{"formula": "tetragonal Ti2Co", "sg": "I4/mmm", "case": "-1.2% axial strain in the [110] direction", "xc": "r2SCAN", "density of states N(E) averaged over approximately E_F ± 0.2 eV [states/eV per atom]": 0.772, "average band velocity magnitude at E_F [10⁵ m/s]": 3.343, "near-E_F spin polarization [%]": 2.74, "maximum atom-resolved spin moment [Bohr magnetons]": 1.227, "energy difference ΔE with respect to the unstrained lattice [meV/atom]": 1.311, "σ_uniaxial (tensile > 0) [GPa]": -1.949}
{"formula": "monoclinic NiAu2", "sg": "C2/m", "xc": "PBEsol", "density of states N(E) averaged over approximately E_F ± 0.2 eV [states/eV per atom]": 0.828, "near-E_F spin polarization [%]": -39.28, "G_VRH [GPa]": 40.68, "Young's modulus (Voigt–Reuss–Hill average) [GPa]": 113.7, "maximum atom-resolved spin moment [Bohr magnetons]": 0.298, "Poisson's ratio (Hill)": 0.398}
{"formula": "tetragonal CaCrMnP2", "sg": "I-4m2", "xc": "PBEsol", "density of states N(E) averaged over approximately E_F ± 0.2 eV [states/eV per atom]": 0.576, "near-E_F spin polarization [%]": -2.19, "G_VRH [GPa]": 78.80, "Young's modulus (Voigt–Reuss–Hill average) [GPa]": 189.1, "single-crystal elastic constant C11 [GPa]": 223.0, "single-crystal elastic constant C12 [GPa]": 98.86}
{"formula": "trigonal Fe2Pt", "sg": "P-3m1", "case": "at a pressure of 5 GPa", "xc": "HSE06", "density of states N(E) averaged over approximately E_F ± 0.2 eV [states/eV per atom]": 0.380, "near-E_F spin polarization [%]": -37.33, "maximum atom-resolved spin moment [Bohr magnetons]": 3.461}
{"formula": "trigonal Cu2ZrP2", "sg": "P-3m1", "xc": "r2SCAN", "density of states N(E) averaged over approximately E_F ± 0.2 eV [states/eV per atom]": 0.122}
{"formula": "ScCuSi", "sg": "P63/mmc", "case": "-0.8% biaxial strain in the (0001) plane", "xc": "LDA", "density of states N(E) averaged over approximately E_F ± 0.2 eV [states/eV per atom]": 0.466, "energy difference ΔE with respect to the unstrained lattice [meV/atom]": 1.782, "average in-plane stress (σ_xx + σ_yy)/2 (tensile > 0) [GPa]": -2.279}
{"formula": "rhombohedral Cr5Al2CN2", "sg": "R-3m", "case": "keeping the Ti5Al2CN2 lattice", "xc": "r2SCAN", "density of states N(E) averaged over approximately E_F ± 0.2 eV [states/eV per atom]": 0.494, "near-E_F spin polarization [%]": 32.40, "maximum atom-resolved spin moment [Bohr magnetons]": 2.756}
{"formula": "orthorhombic Ru3Al2Si", "sg": "Cmmm", "case": "(100) biaxial strain, ε = +1.5%", "xc": "SCAN+rVV10", "density of states N(E) averaged over approximately E_F ± 0.2 eV [states/eV per atom]": 0.552, "energy difference ΔE with respect to the unstrained lattice [meV/atom]": 8.791, "average in-plane stress (σ_xx + σ_yy)/2 (tensile > 0) [GPa]": 7.356}
{"formula": "rutile-type tantalum dioxide", "case": "(110) biaxial strain, ε = -2.4%", "xc": "LDA", "density of states N(E) averaged over approximately E_F ± 0.2 eV [states/eV per atom]": 0.352}
{"formula": "MoTiCSi", "sg": "R3m", "case": "at 6 GPa", "xc": "LDA", "density of states N(E) averaged over approximately E_F ± 0.2 eV [states/eV per atom]": 0.780, "average band velocity magnitude at E_F [10⁵ m/s]": 3.445}
{"formula": "orthorhombic MgRuAl", "sg": "Pmmm", "xc": "r2SCAN", "density of states N(E) averaged over approximately E_F ± 0.2 eV [states/eV per atom]": 0.334, "average band velocity magnitude at E_F [10⁵ m/s]": 7.341, "near-E_F spin polarization [%]": 4.11, "maximum atom-resolved spin moment [Bohr magnetons]": 0.348}
{"formula": "tetragonal Mg2NbCu3", "sg": "P4/mmm", "xc": "HSE06", "density of states N(E) averaged over approximately E_F ± 0.2 eV [states/eV per atom]": 0.348, "G_VRH [GPa]": 45.94, "Young's modulus (Voigt–Reuss–Hill average) [GPa]": 117.7, "single-crystal elastic constant C11 [GPa]": 137.1, "single-crystal elastic constant C12 [GPa]": 61.70, "single-crystal elastic constant C13 [GPa]": 72.45}
{"formula": "trigonal thallium(I) selenide", "sg": "P-3m1", "case": "keeping the In2Se lattice", "xc": "HSE06", "density of states N(E) averaged over approximately E_F ± 0.2 eV [states/eV per atom]": 0.119}
{"formula": "orthorhombic Ti2NbB4", "sg": "Immm", "xc": "PBEsol", "density of states N(E) averaged over approximately E_F ± 0.2 eV [states/eV per atom]": 0.310, "G_VRH [GPa]": 224.7, "Young's modulus (Voigt–Reuss–Hill average) [GPa]": 520.6, "Poisson's ratio (Hill)": 0.159, "longitudinal wave velocity of the polycrystalline aggregate [km/s]": 9.912, "transverse wave speed c_T in a polycrystalline solid [km/s]": 6.313}
{"formula": "orthorhombic Sc6ZrTa", "sg": "Pmm2", "xc": "HSE06", "density of states N(E) averaged over approximately E_F ± 0.2 eV [states/eV per atom]": 0.916}
{"formula": "tetragonal HfNiGe2", "sg": "P4/nmm", "xc": "HSE06", "density of states N(E) averaged over approximately E_F ± 0.2 eV [states/eV per atom]": 0.373, "G_VRH [GPa]": 73.40, "Young's modulus (Voigt–Reuss–Hill average) [GPa]": 186.0, "single-crystal elastic constant C11 [GPa]": 214.3, "single-crystal elastic constant C12 [GPa]": 75.46, "single-crystal elastic constant C13 [GPa]": 104.2}